Computed values

compound & space group & method & remark & result \\
\hline
Ga$_{2}$NP & P3m1, no. 156 & RPBE & - & unit cell volume (4 atoms) 67.46 Å³ \\
AgNiAsCl & R3m & PET-OMAD-S (machine-learned potential) & - & volume of the unit cell (hexagonal axes) 207.2 Å³; number of atoms in the cell 12; volume per atom 17.26 Å³ \\
TlHgInTe4 & I-4 & r²SCAN+rVV10 & - & unit cell volume 495.6 Å³; number of formula units Z 2 \\
PtHgO$_{2}$ & P6$_{3}$/mmc, no. 194 & r²SCAN+rVV10 & - & unit cell volume 126.6 Å³; number of atoms in the cell 8 \\
FeSbO$_{4}$ & I4$_{1}$md, no. 109 & DFT (r2SCAN) & - & volume of the unit cell 264.9 Å³; number of formula units Z 4 \\
SnGeSb$_{2}$Te$_{5}$ & Cm, no. 8 & DFT-PBEsol & - & volume of the unit cell (Z = 2) 559.1 Å³ \\
AuMgLi$_{2}$ & F-43m, no. 216 & DFT (r2SCAN) & - & unit cell volume (Z = 4) 263.7 Å³ \\
Ru$_{5}$Rh & P-6m2, no. 187 & DFT-PBEsol & - & unit cell volume 80.14 Å³; number of formula units Z 1 \\
InCdCsTe$_{3}$ & C2/c, no. 15 & r²SCAN0 & - & unit cell volume (Z = 16) 3914 Å³ \\
InMg$_{3}$Pt$_{2}$ & Pn-3m, no. 224 & DFT (r2SCAN) & - & unit cell volume 247.3 Å³; number of atoms in the cell 12; volume per atom 20.61 Å³ \\
Zn$_{4}$SiGeO$_{8}$ & I-4, no. 82 & DFT-PBEsol & - & unit cell volume 328.4 Å³; number of atoms in the cell 28 \\
SnBe$_{2}$SiP$_{4}$ & I-4, no. 82 & MACE-MPA-0 (machine-learned potential) & - & volume of the unit cell 293.5 Å³; number of formula units Z 2 \\
Ag$_{3}$ScC & Pm-3m, no. 221 & DFT-PBE & - & unit cell volume 83.42 Å³; number of formula units Z 1 \\
CdZn4O5 & I4/mmm & DFT-PBEsol & doubtful: it relaxed to a cell whose proportions differ from the given one's by over 8% & unit cell volume 210.9 Å³; number of atoms in the cell 20 \\
Si$_{2}$Te$_{3}$ & Cm, no. 8 & hybrid DFT (HSE06) & - & cell volume V 814.8 Å³; number of formula units Z 4 \\
AlIn$_{2}$N$_{2}$Sb & P3m1, no. 156 & DFT-PBEsol & - & cell volume V (12 atoms) 223.2 Å³ \\